Calculated properties

According to r²SCAN, KNiPaS3 in Cmcm has a modulus of rigidity (G) of 23.7 GPa, a Young's modulus of elasticity of 59.9 GPa, a Poisson ratio (ν) of 0.26, a ρ of 5.15 g/cc, a modulus of hydrostatic compression of 37.3 GPa and a universal anisotropy index A^U of 3.6.
At the r²SCAN with HSE06 band edges level, Na vacancy in Na2Ge3P3 in C2/m (site 4i at 0.17 0 0.36, in the growth that favours it most) (remark: further charges may be stable) shows an E_f(q = 0, EF = E_VBM) of 1.02 eV and an E_f(q = -1, EF = E_VBM) of 1.27 eV.
According to r²SCAN, AgMg2InS4 in Cm (remark: signs depend on the cell's orientation) has a d12 (SHG) of 9.25 pm/V, a d31 (SHG) of -3.20 pm/V, a d11 (SHG) of 0.98 pm/V, a d33 (SHG) of -0.84 pm/V, a d32 (SHG) of 0.31 pm/V and a d13 (SHG) of -0.07 pm/V.
At the r²SCAN+rVV10 level, the (110) surface of Hf2ZrNi in P4/mmm (11.2 Å film) shows a D(E) averaged from about 0.2 eV below to about 0.2 eV above EF of 0.889 states/eV per atom.
According to r²SCAN, a (103)-oriented surface of BaMg5Ag2 in Immm (terminated by Ag over BaMg5) has an outward displacement of the outermost Ag atoms relative to the slab centre of -0.33 Å.
According to r²SCAN, LaMgPt in Pnma has a Vzz at the La nucleus of 6.08 ×10²¹ V/m², an EFG asymmetry parameter η at the La site of 0.64, an absolute value of eQV_zz/h at the lanthanum nucleus of 30.3 MHz, a La NQR frequency ν_NQR (highest line) of 6.21 MHz, a Vzz at the Mg nucleus of -0.42 ×10²¹ V/m² and an EFG asymmetry parameter η at the Mg site of 0.01.
At the r²SCAN level, Fr2NaEuF6 in Fm-3m shows a Vzz at the Fr nucleus of -0.24 ×10²¹ V/m², an EFG asymmetry parameter η at the Fr site of 0.00, a Vzz at the Na nucleus of -0.041 ×10²¹ V/m², an EFG asymmetry parameter η at the Na site of 0.00, an absolute value of eQV_zz/h at the sodium nucleus of 0.102 MHz and a Na NQR frequency ν_NQR (highest line) of 0.051 MHz.
At the Ziman's formula (on r²SCAN's electron-phonon coupling, with PBEsol's spin-orbit correction) level, TaBSe in R-3m shows a temperature coefficient of the phonon-limited resistivity at 300 K (r2SCAN, with any spin-orbit correction) of 0.410 % per K.
According to r²SCAN+rVV10, a (010)-oriented surface of InNb3O9 in P2_1/c has a valence band maximum below the vacuum level of 7.31 eV.
According to r²SCAN, the Sr 3d photoelectron line of SrBi2O6 in P-31m (reference: strontium, in space group 225) has a binding energy relative to the valence band maximum of 130.77 eV, a binding energy shift ΔEB of -3.43 eV, an initial-state CLS of -5.32 eV and a screening contribution to ΔEB of 1.90 eV.
At the r²SCAN + SOC level, holes in InAsS in P21/m (remark: The undoped crystal's own electrons and holes change the coefficient by 10 μV/K or more up to 10²⁰ per cm³ at 300 K, up to 10²⁰ at 600 K and up to 10²⁰ at 900 K, and the second set's often at heavier doping and lower temperature too. Those values, of which some even have their sign reversed, hang on the overlap, and on giving electrons and holes the same relaxation time. r2SCAN can close a real gap. HSE06 gives these bands no gap) shows a thermoelectric power (TEP) at 900 K with doping of 1e+18 per cubic centimetre of -16 μV K⁻¹, a thermoelectric power (TEP) at 900 K with doping of 1e+19 per cubic centimetre of -14 μV K⁻¹ and a thermoelectric power (TEP) at 900 K with doping of 1e+21 per cubic centimetre of 48 μV K⁻¹.
At the r²SCAN+rVV10 level, NaLaSeS in R3m shows a mean atoms-in-molecules (AIM) charge on Na of 0.86 e, a mean atoms-in-molecules (AIM) charge on La of 1.88 e, a mean atoms-in-molecules (AIM) charge on Se of -1.35 e and a mean atoms-in-molecules (AIM) charge on S of -1.39 e.